Computed values

Task: estimate the a dielectric-dependent hybrid with spin–orbit coupling result for β-Al0.25Ga1.75O3/β-In0.25Ga1.75O3 on β-Ga2O3(−201) (remark: this method failed a lab check: barrier for holes).
Answer: hole barrier from the first layer into the second -0.167 eV

Task: estimate the a dielectric-dependent hybrid with spin–orbit coupling result for the interface of β-Al₀.₅In₀.₂₅Ga₁.₂₅O₃ with β-AlIn₀.₂₅Ga₀.₇₅O₃, (010) orientation, at the in-plane lattice constant of β-AlIn₀.₂₅Ga₀.₇₅O₃ (remark: this method failed a lab check: barrier for holes).
Answer: hole barrier from the first layer into the second 0.195 eV

Task: estimate the HSE06 with spin–orbit coupling result for the interface of In₀.₃₇₅Ga₀.₆₂₅P₀.₃₇₅Sb₀.₆₂₅ with ZnCdSe (Zn fraction 0.75), (110) orientation, at the in-plane lattice constant of InP.
Answer: hole barrier from the first layer into the second 1.373 eV and calculated second layer's gap 1.783 eV

Q: What does a dielectric-dependent hybrid with spin–orbit coupling give for BaZr0.25Sn0.75O3/PbZrO3 on Ba0.5Sr0.5HfO3(001)?
A: The hole barrier from the first layer into the second is -1.244 eV, the calculated first layer's gap is 4.709 eV and the calculated second layer's gap is 3.505 eV.

Task: estimate the HSE06 with spin–orbit coupling result for the interface of AlGaN (Al fraction 0.6875) with AlGaN (Al fraction 0.9375), (0001) orientation, at the in-plane lattice constant of GaN (remark: this method failed a lab check: barrier for holes).
Answer: hole barrier from the first layer into the second 0.078 eV

Q: What does HSE06 with spin–orbit coupling give for Al0.4375Ga0.5625Sb/Zn0.9375Mg0.0625S0.125Te0.875 on GaSb(110)?
A: The hole barrier from the first layer into the second is 0.756 eV, the calculated first layer's gap is 1.107 eV and the calculated second layer's gap is 1.801 eV.

Q: What does a dielectric-dependent hybrid with spin–orbit coupling give for β-Al1.25Ga0.75O3/β-AlGaO3 on β-Al1.25Ga0.75O3(010) (remark: this method failed a lab check: barrier for holes)?
A: The hole barrier from the first layer into the second is -0.0711 eV.

Q: What does a dielectric-dependent hybrid with spin–orbit coupling give for the interface of Sr₀.₅Pb₀.₅TiO₃ with lead titanate, (001) orientation, at the in-plane lattice constant of Sr₀.₅Pb₀.₅TiO₃?
A: The hole barrier from the first layer into the second is -0.0280 eV, the calculated first layer's gap is 2.56 eV and the calculated second layer's gap is 2.44 eV.